First-principles data

| Crystal | Symmetry | Method | Result |
|---|---|---|---|
| CeCo4B4 | P4_2/nmc | r²SCAN + spin-orbit coupling | Co orbital magnetic moment (spin quantization axis along c) 0.025 Bohr magnetons; μ_orb of Co (spins ∥ a) 0.028 Bohr magnetons |
| TiVIrAl | F-43m | r²SCAN + spin-orbit coupling | μ_orb of Ti (spins ∥ a) 0.016 Bohr magnetons; μ_orb of V (spins ∥ a) 0.032 Bohr magnetons; μ_orb of Ir (spins ∥ a) -0.006 Bohr magnetons |
| CrN | I4/m | r²SCAN + spin-orbit coupling | Cr orbital magnetic moment (spin quantization axis along c) -0.018 Bohr magnetons |
| CsScVI6 | P312 | r²SCAN + spin-orbit coupling | V orbital magnetic moment (spin quantization axis along c) 0.016 Bohr magnetons; V orbital moment for magnetization along [1 −1 0] 0.014 Bohr magnetons |
| K2CoO3 | Cmcm | r²SCAN + spin-orbit coupling | Co orbital magnetic moment (spin quantization axis along c) 0.043 Bohr magnetons; μ_orb of Co (spins ∥ a) 0.040 Bohr magnetons |
| CrTiVO6 | P4_2nm | r²SCAN + spin-orbit coupling | Cr orbital magnetic moment (spin quantization axis along c) -0.026 Bohr magnetons; V orbital magnetic moment (spin quantization axis along c) -0.005 Bohr magnetons; μ_orb of Cr (spins ∥ a) -0.026 Bohr magnetons; μ_orb of V (spins ∥ a) -0.005 Bohr magnetons |
| Fe2Pd9Zn | P4/mmm | r²SCAN + spin-orbit coupling | Fe orbital magnetic moment (spin quantization axis along c) 0.050 Bohr magnetons |
| Nb2MnFe3 | P6_3/mmc | r²SCAN + spin-orbit coupling | Nb orbital magnetic moment (spin quantization axis along c) -0.007 Bohr magnetons; μ_orb of Nb (spins ∥ a) -0.006 Bohr magnetons |
| MnFeSi2 | P4/mmm | r²SCAN + spin-orbit coupling | Fe orbital magnetic moment (spin quantization axis along c) -0.003 Bohr magnetons; μ_orb of Fe (spins ∥ a) -0.003 Bohr magnetons |
| Ta3Fe2Ru | P4/mmm | r²SCAN + spin-orbit coupling | Fe orbital magnetic moment (spin quantization axis along c) 0.057 Bohr magnetons; Ru orbital magnetic moment (spin quantization axis along c) -0.007 Bohr magnetons; μ_orb of Fe (spins ∥ a) 0.052 Bohr magnetons |
| Ni2Ir | P-3m1 | r²SCAN + spin-orbit coupling | Ni orbital magnetic moment (spin quantization axis along c) 0.061 Bohr magnetons |
| Fe2NbSe3 | P2_1/m | r²SCAN + spin-orbit coupling | Nb orbital moment for magnetization along the b axis -0.018 Bohr magnetons |
| MoCrNi6 | Fmmm | r²SCAN + spin-orbit coupling | μ_orb of Mo (spins ∥ a) -0.004 Bohr magnetons |
| TaFe5Pt6 | Cmmm | r²SCAN + spin-orbit coupling | Ta orbital magnetic moment (spin quantization axis along c) -0.043 Bohr magnetons |
| Rb3Cd2CrCl9 | C2/m | r²SCAN + spin-orbit coupling | local orbital moment on Cr with [1 0 −0.79] as the spin quantisation axis -0.032 Bohr magnetons |
| Pb2GdAl3O8 | Pn-3m | r²SCAN + spin-orbit coupling | μ_orb of Gd (spins ∥ a) 0.012 Bohr magnetons |
| LiSr3RuO6 | R-3c | r²SCAN + spin-orbit coupling | O orbital magnetic moment (spin quantization axis along c) 0.003 Bohr magnetons; μ_orb of O (spins ∥ a) 0.003 Bohr magnetons |
| NiRh2Pd | P4/mmm | r²SCAN + spin-orbit coupling | Ni orbital magnetic moment (spin quantization axis along c) 0.075 Bohr magnetons; μ_orb of Ni (spins ∥ a) 0.058 Bohr magnetons |
| TiMnRh2 | Fm-3m | r²SCAN + spin-orbit coupling | μ_orb of Ti (spins ∥ a) 0.003 Bohr magnetons; μ_orb of Mn (spins ∥ a) 0.009 Bohr magnetons; μ_orb of Rh (spins ∥ a) 0.019 Bohr magnetons |
| V2RhPd2 | I4/mmm | r²SCAN + spin-orbit coupling | V orbital magnetic moment (spin quantization axis along c) -0.008 Bohr magnetons; V orbital moment for magnetization along [110] -0.006 Bohr magnetons |
| C14H8CuF4N4O4 | P-1 | r²SCAN + spin-orbit coupling | local orbital moment on Cu with [1 0.85 −0.41] as the spin quantisation axis 0.021 Bohr magnetons; local orbital moment on Cu with [0.66 −0.53 1] as the spin quantisation axis 0.022 Bohr magnetons |
| TiCoIrPt | Pmmm | r²SCAN + spin-orbit coupling | μ_orb of Co (spins ∥ a) 0.066 Bohr magnetons |
| Co3NiGa4 | P4/mmm | r²SCAN + spin-orbit coupling | μ_orb of Ni (spins ∥ a) 0.006 Bohr magnetons |
| ScTi3Fe8 | R3m | r²SCAN + spin-orbit coupling | Sc orbital magnetic moment (spin quantization axis along c) -0.002 Bohr magnetons; μ_orb of Sc (spins ∥ a) -0.002 Bohr magnetons |
| Fe2NiAl | P4/mmm | r²SCAN + spin-orbit coupling | Ni orbital magnetic moment (spin quantization axis along c) 0.018 Bohr magnetons; μ_orb of Ni (spins ∥ a) 0.029 Bohr magnetons |
| TiMnSi | P-62m | r²SCAN + spin-orbit coupling | Ti orbital magnetic moment (spin quantization axis along c) -0.009 Bohr magnetons |
| FrCrN2 | Fd-3m | r²SCAN + spin-orbit coupling | μ_orb of Cr (spins ∥ a) -0.015 Bohr magnetons |
| Co2Ni5Pt | Pbam | r²SCAN + spin-orbit coupling | μ_orb of Co (spins ∥ a) 0.091 Bohr magnetons; μ_orb of Pt (spins ∥ a) 0.095 Bohr magnetons; Co orbital moment for magnetization along the b axis 0.091 Bohr magnetons; Pt orbital moment for magnetization along the b axis 0.091 Bohr magnetons |
| FeNb2S4 | P-3m1 | r²SCAN + spin-orbit coupling | Nb orbital magnetic moment (spin quantization axis along c) -0.002 Bohr magnetons; μ_orb of Nb (spins ∥ a) 0.000 Bohr magnetons |
| TiV5Cr6 | Immm | r²SCAN + spin-orbit coupling | Ti orbital magnetic moment (spin quantization axis along c) -0.007 Bohr magnetons; Ti orbital moment for magnetization along the b axis -0.007 Bohr magnetons |
| TiFeCo2Ir2Ga2 | P-4m2 | r²SCAN + spin-orbit coupling | μ_orb of Ir (spins ∥ a) 0.010 Bohr magnetons |
| NbV2Au2 | I4/mmm | r²SCAN + spin-orbit coupling | V orbital moment for magnetization along [110] -0.040 Bohr magnetons; Au orbital moment for magnetization along [110] 0.008 Bohr magnetons; V orbital magnetic moment (spin quantization axis along c) -0.028 Bohr magnetons |